Calculated properties

β-NiMn; RPBE; net moment per formula unit 4.49 μB
sodium lanthanum oxide (I4₁/amd, no. 141); DFT (r2SCAN); net magnetic moment 0.00 μB/formula unit
double perovskite Ba2MnWO6 (Fm-3m); DFT (r2SCAN); magnetic moment 0.00 μB/formula unit
Na1 Np1 Rb2 S4 (P2/m, no. 10); r2SCAN+rVV10; magnetic moment per formula unit 0.00 μB
RuCoNi2 (R3m); r2SCAN+rVV10 (remark: another spin order may be lower); magnetic moment per formula unit 2.78 μB
Br6 K1 Mg1 Pu1 (P3̄1c, no. 163); r2SCAN+U; net moment per formula unit 5.00 μB
Cu1 F6 Rh1 (Cm, no. 8); DFT-LDA (remark: another spin order may be lower); total magnetic moment 1.49 μB per formula unit
Ba5 Sn3 (I4/mcm, no. 140); DFT (r2SCAN); net magnetic moment 0.00 μB/formula unit